First-principles data

| Crystal | Symmetry | Case | Theory | Remark | Result |
|---|---|---|---|---|---|
| U3PaRb4S12 | Im-3m, No. 229 | - | r²SCAN+rVV10 | - | formation energy relative to the convex hull 1 meV/atom; cohesive energy Ec 4.93 eV atom⁻¹; mass per unit volume 4.94 g/cc; E_form (SOC) -1.689 eV atom⁻¹ |
| ordered Mg0.8Zn0.2Se | P21, No. 4 | - | NEVPT2 | - | position of the ⁴A_2(⁴F) → ⁴T_1(⁴F) band of Co²⁺ 0.722 eV; d–d excitation energy to the ⁴T_1(P) state of Co(II) 2.30 eV |
| Mn3ZrP2 | C2/m, No. 12 | - | r2SCAN | - | theoretical energy gap 0.0 eV |
| Mn3CoLi4O8 | C2/m, No. 12 | - | r²SCAN+U | - | formation energy from the elements -2.0 eV atom⁻¹ |
| C10H10BiBr5N2 | P-1 | - | r²SCAN+rVV10 | - | shortest N–H bond length 1.03 Å; shortest H–C bond length 1.08 Å; closest C–C contact distance 1.37 Å; shortest H–Br bond length 2.60 Å; shortest Bi–Br bond length 2.75 Å |
| ZrMoO5 | C2/c | (001) surface, ending in half a plane of Zr over O | r2SCAN | - | direction-averaged surface stress (tensile positive) -0.1 N/m |
| NiMoTi2 | P4/mmm, No. 123 | - | r2SCAN | - | Ti 3d orbital occupancy per atom 2.9; EF-referenced center of mass of the occupied Ti 3d partial DOS -1.86 eV; Mo 4d orbital occupancy per atom 5.5; EF-referenced center of mass of the occupied Mo 4d partial DOS -1.91 eV; Ni 3d orbital occupancy per atom 8.8; EF-referenced center of mass of the occupied Ni 3d partial DOS -2.30 eV |
| RhMo2Nb3 | P4/mmm, No. 123 | - | r2SCAN | - | wavelength of the reflectance dip 400 nm; dip reflectance 53 % |
| CrNaGe2O6 pyroxene | - | - | r²SCAN+U | - | vibrational contribution to the free energy at 50 K 74 meV/atom; vibrational contribution to the free energy at 100 K 73 meV/atom; vibrational contribution to the free energy at 200 K 65 meV/atom; vibrational contribution to the free energy at 298 K 50 meV/atom; vibrational contribution to the free energy at 600 K -30 meV/atom; vibrational contribution to the free energy at 1000 K -191 meV/atom |
| MnBrCl2 | C2/m, No. 12 | - | r²SCAN+U+rVV10 | - | maximum spin moment within an atomic sphere 3.79 μ_B |
| Ni12La18O41 | Cm, No. 8 | - | r²SCAN+U | - | electron mass 4° off the [10−1] direction 0.62 m0; me* (23° from c*) 0.81 m0 |
| epsilon1-Cu3Ge | - | isolated Si solute atom | r2SCAN | it replaces Ge | enthalpy of dissolution per solute atom at saturation 0.13 eV; volume change ΔV -2.9 Å³ per solute atom |
| Sr2MgZn3 | Fmmm | - | r2SCAN | - | plasma frequency 4.59 eV; RMS Fermi velocity 5.30 ×10⁵ m/s; electrical resistivity times electron MFP 13.8 ×10⁻¹⁶ Ω m²; min. plasma freq. 4.19 eV; maximum plasma energy ħω_p 4.87 eV; resistivity scaling figure of merit ρλ for the best axis 12.7 ×10⁻¹⁶ Ω m² |
| amorphous Si55La26Zr19 oxynitride with 35% N | - | - | r²SCAN+rVV10 | a learned potential made the glass; this method failed its lab check; its conductivities tend to be low | Allen-Feldman thermal conductivity at 600 K 0.852 W m⁻¹ K⁻¹ |
| Th2NpO6 | P-3m1 | - | r²SCAN+U | - | V/N 14 Å3/atom |
| CdCu2GeS3Se | Cm, No. 8 | Bi dopant on a Cd site (Bi(Cd)), 1 in every 4 substituted | PBEsol | - | substitution energy 1.8 eV |
| InGaP2 with an amorphous Al0.6P0.4O1.9 overlayer | - | - | r²SCAN with hybrid band edges | a learned potential made the glass; this method failed its lab check | electron injection barrier 3.398 eV; hole injection barrier 3.482 eV |
| Cr8GaCu3Se16 | R3m, No. 160 | - | r2SCAN | - | electronic DOS at the Fermi energy 0.31 per eV per atom |
| YSr3O | Pm-3m, No. 221 | - | PBEsol | - | lowest ω_opt(Γ) (< 0 if imaginary) 44.18 cm⁻¹ |
| Cs2Cu3SnF12 | R-3m | neutral Cu vacancy, 36-atom cell | r2SCAN | not the ground state | mean outward relaxation of the nearest neighbours around the defect 0.522 Å; largest displacement of a host atom 0.861 Å |
| Y6GeTe3S2 | C2/m, No. 12 | - | r²SCAN+rVV10 | - | interband ε2 averaged over 800–2500 nm 12 |
| ZrAl2MgN4 | P-3m1, No. 164 | - | r2SCAN | - | mass per unit volume 4.19 g/cc; energy relative to competing phases 177 meV/atom; cohesive energy Ec 5.66 eV atom⁻¹ |
| Rb5LiO2Te | P4/mmm | Te vacancy | r²SCAN+rVV10 with HSE06 band edges | further charges may be stable | ZPL energy for electron capture by the +2 charge state 1.39 eV; Franck-Condon shift dFC for capture of an electron by a center of charge +2 0.48 eV; average phonon energy ⟨ħω⟩ for electron trapping at a defect of charge +2 17 meV; Huang–Rhys factor (lower bound) for electron capture in the +2 charge state 27.9; classical NMP barrier (e⁻ capture, initial charge state +2) 0.42 eV; Eem (radiative e⁻ capture, initial charge +2) 0.90 eV |
| ZnGaSnAs3 | C2221 | - | HSE06 | - | V/N 25 Å3/atom |